KTlOs2O8 [C2/m] | r2SCAN shifted to the HSE06 gap | refractive index in the long-wavelength limit: 1.87 | high-frequency dielectric constant: 3.48 | refractive index at 589 nm: 1.92 | birefringence in the long-wavelength limit: 0.082 | 589 nm birefringence: 0.204 | direct-transition absorption onset at α = 1 × 10⁴ cm⁻¹: 1.77 eV
K2CeAs2O6 [P-3m1] | r2SCAN shifted to the HSE06 gap | refractive index in the long-wavelength limit: 1.86 | high-frequency dielectric constant: 3.45 | refractive index at 589 nm: 1.94 | birefringence in the long-wavelength limit: 0.149 | 589 nm birefringence: 0.186 | Vd: 11
C18H12Br5Fe2N6S6 [R3] | r2SCAN+rVV10 shifted to the HSE06 gap | refractive index in the long-wavelength limit: 1.89 | high-frequency dielectric constant: 3.58 | refractive index at 589 nm: 1.97 | birefringence in the long-wavelength limit: 0.103 | 589 nm birefringence: 0.112 | direct-transition absorption onset at α = 1 × 10⁴ cm⁻¹: 2.41 eV
C21H15BrO [Cc] | r2SCAN+rVV10 shifted to the HSE06 gap | refractive index in the long-wavelength limit: 1.97 | high-frequency dielectric constant: 3.87 | refractive index at 589 nm: 2.14 | birefringence in the long-wavelength limit: 0.709 | 589 nm birefringence: 1.037 | direct-transition absorption onset at α = 1 × 10⁴ cm⁻¹: 2.92 eV
PbWO3(SeO3) [P-1] | r2SCAN shifted to the HSE06 gap | refractive index in the long-wavelength limit: 2.13 | high-frequency dielectric constant: 4.54 | refractive index at 589 nm: 2.20 | birefringence in the long-wavelength limit: 0.069 | 589 nm birefringence: 0.081 | Vd: 23
Li5ScO4 [P2/m] | r2SCAN shifted to the HSE06 gap | refractive index in the long-wavelength limit: 1.76 | high-frequency dielectric constant: 3.09 | refractive index at 589 nm: 1.78 | birefringence in the long-wavelength limit: 0.046 | 589 nm birefringence: 0.050 | Vd: 46
Li2S·5H2O [Cmcm] | r2SCAN+rVV10 shifted to the HSE06 gap | refractive index in the long-wavelength limit: 1.68 | high-frequency dielectric constant: 2.82 | refractive index at 589 nm: 1.70 | birefringence in the long-wavelength limit: 0.047 | 589 nm birefringence: 0.052 | Vd: 38
Na2PdSe2 [Cmc2_1] | r2SCAN shifted to the HSE06 gap | refractive index in the long-wavelength limit: 2.65 | high-frequency dielectric constant: 7.03 | refractive index at 589 nm: 3.42 | birefringence in the long-wavelength limit: 0.706 | 589 nm birefringence: 1.208 | direct-transition absorption onset at α = 1 × 10⁴ cm⁻¹: 2.11 eV
CdTe [Pmmn] | r2SCAN+rVV10 shifted to the HSE06 gap | refractive index in the long-wavelength limit: 2.79 | high-frequency dielectric constant: 7.81 | refractive index at 589 nm: 3.28 | birefringence in the long-wavelength limit: 0.053 | 589 nm birefringence: 0.128 | direct-transition absorption onset at α = 1 × 10⁴ cm⁻¹: 1.76 eV [experiment: CdTe (F-43m): refractive index 2.69 (at 10000 nm, 298 K); CdTe (cubic, F-43m): electronic permittivity 7.2]
K2CdSb(SH)S3 [P-1] | r2SCAN+rVV10 shifted to the HSE06 gap | refractive index in the long-wavelength limit: 2.13 | high-frequency dielectric constant: 4.53 | refractive index at 589 nm: 2.23 | birefringence in the long-wavelength limit: 0.139 | 589 nm birefringence: 0.179 | Vd: 14
K3SmHo2Te6 [C2/m] | r2SCAN+rVV10 shifted to the HSE06 gap | refractive index in the long-wavelength limit: 2.50 | high-frequency dielectric constant: 6.24 | refractive index at 589 nm: 2.79 | birefringence in the long-wavelength limit: 0.176 | 589 nm birefringence: 0.316 | direct-transition absorption onset at α = 1 × 10⁴ cm⁻¹: 2.86 eV
LaPdBi [F-43m] | r2SCAN+rVV10 shifted to the HSE06 gap | refractive index in the long-wavelength limit: 4.19 | high-frequency dielectric constant: 17.6 | refractive index at 589 nm: 4.03 | direct-transition absorption onset at α = 1 × 10⁴ cm⁻¹: 1.01 eV | calculated absorption edge offset above Eg: 0.54 eV | direct-transition absorption onset at α = 10 × 10⁴ cm⁻¹: 1.36 eV
Th(C2O4)2·4H2O [C2/c] | r2SCAN+rVV10 shifted to the HSE06 gap | refractive index in the long-wavelength limit: 1.62 | high-frequency dielectric constant: 2.64 | refractive index at 589 nm: 1.64 | birefringence in the long-wavelength limit: 0.090 | 589 nm birefringence: 0.098 | Vd: 49
MgB2S4O16 [C2/c] | r2SCAN shifted to the HSE06 gap | refractive index in the long-wavelength limit: 1.57 | high-frequency dielectric constant: 2.47 | refractive index at 589 nm: 1.58 | birefringence in the long-wavelength limit: 0.021 | 589 nm birefringence: 0.022 | Vd: 90
Rb2Cr2UO10 [P-1] | r2SCAN shifted to the HSE06 gap + spin-orbit coupling | refractive index in the long-wavelength limit: 1.87 | high-frequency dielectric constant: 3.51 | refractive index at 589 nm: 1.93 | birefringence in the long-wavelength limit: 0.085 | 589 nm birefringence: 0.096 | Vd: 20
Cu2FeIrO4 [P-3m1] | r2SCAN+U shifted to the HSE06 gap | refractive index in the long-wavelength limit: 2.68 | high-frequency dielectric constant: 7.18 | refractive index at 589 nm: 2.87 | birefringence in the long-wavelength limit: 0.147 | 589 nm birefringence: 0.228 | direct-transition absorption onset at α = 1 × 10⁴ cm⁻¹: 1.59 eV
C14H14N4O6 [P-1] | r2SCAN+rVV10 shifted to the HSE06 gap | refractive index in the long-wavelength limit: 1.83 | high-frequency dielectric constant: 3.34 | refractive index at 589 nm: 1.92 | birefringence in the long-wavelength limit: 0.541 | 589 nm birefringence: 0.673 | direct-transition absorption onset at α = 1 × 10⁴ cm⁻¹: 2.72 eV
ScOBr [Pmmn] | r2SCAN+rVV10 shifted to the HSE06 gap | refractive index in the long-wavelength limit: 1.94 | high-frequency dielectric constant: 3.76 | refractive index at 589 nm: 1.98 | birefringence in the long-wavelength limit: 0.164 | 589 nm birefringence: 0.186 | Vd: 30
cotunnite-type CaH2 | r2SCAN shifted to the HSE06 gap | refractive index in the long-wavelength limit: 1.95 | high-frequency dielectric constant: 3.80 | refractive index at 589 nm: 2.02 | birefringence in the long-wavelength limit: 0.039 | 589 nm birefringence: 0.051 | Vd: 20
BaZnP14 [Pnma] | r2SCAN shifted to the HSE06 gap | refractive index in the long-wavelength limit: 3.04 | high-frequency dielectric constant: 9.24 | refractive index at 589 nm: 3.52 | birefringence in the long-wavelength limit: 0.161 | 589 nm birefringence: 0.216 | direct-transition absorption onset at α = 1 × 10⁴ cm⁻¹: 1.95 eV
LiTa2SbO8 [Cmmm] | r2SCAN shifted to the HSE06 gap | refractive index in the long-wavelength limit: 2.05 | high-frequency dielectric constant: 4.18 | refractive index at 589 nm: 2.09 | birefringence in the long-wavelength limit: 0.180 | 589 nm birefringence: 0.193 | Vd: 35
Eu3BiV4O16 [C222] | r2SCAN shifted to the HSE06 gap | refractive index in the long-wavelength limit: 2.03 | high-frequency dielectric constant: 4.11 | refractive index at 589 nm: 2.09 | birefringence in the long-wavelength limit: 0.201 | 589 nm birefringence: 0.240 | Vd: 19
Ag(C8H6ON4S)(PF6) [Cm] | r2SCAN+rVV10 shifted to the HSE06 gap | refractive index in the long-wavelength limit: 1.78 | high-frequency dielectric constant: 3.18 | refractive index at 589 nm: 1.85 | birefringence in the long-wavelength limit: 0.153 | 589 nm birefringence: 0.202 | direct-transition absorption onset at α = 1 × 10⁴ cm⁻¹: 2.70 eV
SrCr2O4 [Pnma] | r2SCAN+U shifted to the HSE06 gap | refractive index in the long-wavelength limit: 2.11 | high-frequency dielectric constant: 4.43 | refractive index at 589 nm: 2.16 | birefringence in the long-wavelength limit: 0.049 | 589 nm birefringence: 0.051 | Vd: 31